According to DFT-r2SCAN, cubic dilithium sulfide (absolute temperature 300 K) has a lattice contribution to the thermal conductivity of 14 W m-1 K-1, a phonon thermal conductivity of the isotopically pure crystal of 14 W m-1 K-1, a lattice thermal conductivity κL for 100 nm grains of 9.5 W m-1 K-1, a lattice thermal diffusivity αL of 6.2 mm²/s, a volumetric specific heat at constant volume of 2.25 MJ/(m³ K) and a specific-heat-weighted anharmonic phonon linewidth in percent of frequency of 1.5.
According to r2SCAN+rVV10, the (10-11) surface of Sb3AsO6 (R-3m) has an E_surf of 0.19 J m⁻².
At the r2SCAN+U level, BaHgNiF₆ (P-31c) shows an asymptotic Curie temperature of -0.48 K.
At the DFT-HSE06 level, Ba₂Zn₂As₂O (P6₃/mmc) shows a theoretical bandgap of 1.21 eV.
At the r2SCAN+rVV10 with HSE06 band edges level, single-layer PtSe₂ supported on VSe₂ (remark: this method failed a lab check: a barrier's change between two contacts, against spectra) shows a φBn of 0.991 eV and a φBp of 0.750 eV.
According to r2SCAN+rVV10, Ti₀.₁Te₀.₉O₂ glass (remark: a learned potential made the glass; this method failed its lab check; its conductivities tend to be low) has a diffuson thermal conductivity (Allen-Feldman) at 300 K of 0.514 W m-1 K-1 and an α(300 K) of 0.251 mm²/s.
At the r2SCAN+rVV10 with HSE06 band edges level, LiI (110) on a CuInS₂ (101) substrate shows a valence band discontinuity ΔEv (positive if higher in LiI) of -1.39 eV and a conduction band discontinuity ΔEc (positive if higher in LiI) of 2.38 eV.
According to r2SCAN with spin–orbit coupling, Ba₂ZnHfS₅ (Cmc2₁) (remark: The undoped crystal's own electrons and holes change the coefficient by 10 μV/K or more up to 10¹⁸ per cm³ at 900 K, and the second set's often at heavier doping and lower temperature too. Those values hang on the gap, and on giving electrons and holes the same relaxation time. r2SCAN usually makes a gap too narrow. HSE06 gives these bands a gap of 1.90 eV) has a thermopower S (undoped, T = 900 K) of -543 uV/K.
At the DFT-r2SCAN level, TaTi2SiC4 (P3m1) (-2.4% uniaxial strain along [0001], other dimensions held) shows an average nearest-neighbor distance ⟨dNN⟩ of 1.964 Å, a shortest Si–neighbor distance in the first coordination shell of 1.858 Å and a first-shell Si bond distance (max.) of 1.985 Å.
At the r2SCAN+rVV10 level, Ti₃InN (111) grown on GeSb₂Te₄ (0001) shows a smallest cross-interface atomic separation of 2.63 Å and an interface dipole potential step ΔV of 0.208 eV.
At the DFT-HSE06 level, Na₆CrS₄ (P6₃mc) (AFM, alternating (0001) planes) shows a theoretical bandgap of 1.89 eV.
At the r2SCAN+rVV10 level, RbZnSbBr₆ (P312) shows a conduction-band density-of-states effective mass of 2.1 mₑ, an effective density of states in the conduction band at 300 K of 7.5e+19 cm⁻³, a gap to the next-higher conduction band of 0.23 eV, a mh* of 13 mₑ, a hole DOS effective mass of 20 mₑ and a valence-band effective DOS at 300 K of 2.2e+21 cm⁻³.
At the DFT-PBEsol level, KNa₂InCl₆ (R-3) shows an elastic constant C33 of 33.48 GPa, an elastic constant C44 of 10.34 GPa, a Poisson's ratio from the Hill-averaged bulk and shear moduli of 0.308, an aggregate compressional wave velocity VP of 3.555 km/s, a S-wave velocity of the polycrystalline material of 1.873 km/s and a Debye temperature (elastic) of 205.8 K.
In experiments on GaAs (F-43m), the band gap is 1.42 eV (300 K). At the PBE0-1/3 level, wurtzite GaAs (P63mc) shows a theoretical bandgap of 2.54 eV.
At the DFT-PBEsol level, NiAuBi₃ (P2₁/m) shows a volume per atom of 24.0 Å^3/atom.
At the DFT-r2SCAN level, Ac₃Al₄Sn₂ (C2/m) shows a nearest-neighbour spacing d(Al–Al) of 2.52 Å, a nearest-neighbour Al–Sn distance of 2.68 Å and a nearest-neighbour Ac–Al distance of 3.47 Å.
According to r2SCAN+rVV10, ZrSe₂I₂ (C2/m) has a ΔHf of -1.04 eV per atom.
At the r2SCAN+rVV10 level, Ba3BiO5 (P21) shows a ΔHf of -2.39 eV per atom.
According to DFT-r2SCAN, CuAl2-type iron digermanide (+1.5% [001] uniaxial strain, lateral dimensions fixed) has a net spin moment of 0.58 Bohr magnetons per atom.
At the DFT-HSE06 level, a random alloy of Zn₂MoO₄(Se₀.₅Te₀.₅O₃) (P2₁) shows a band gap to the lowest conduction band at (0, 0.5, 0.5) on the Brillouin zone boundary of 5.06 eV.
At the DFT-r2SCAN level, SrAgGa₂Sn (Imm2) shows a Re εr at 633 nm wavelength of 5.3 and an imaginary part of the relative permittivity at 633 nm of 25.
According to HSE12, Cu₄P (I4/m) has a lowest zone-centre optic mode frequency (negative when imaginary) of -98.87 1/cm.
At the DFT-r2SCAN level, CoGe2 (C2/m) shows a cobalt electric field gradient (Vzz) of 1.40 ×10²¹ V/m², an electric field gradient asymmetry η at the cobalt nucleus of 0.60, a magnitude of the Co quadrupole coupling constant of 14.2 MHz and a highest zero-field quadrupole resonance frequency of the Co nuclei of 2.93 MHz.
According to r2SCAN+rVV10, CsCaNpBr₆ (P-31c) has an absolute value of the spin moment μS at the Np site (SOC included) of 3.64 μ_B and a total spin moment (SOC included) of 3.88 μB per formula unit.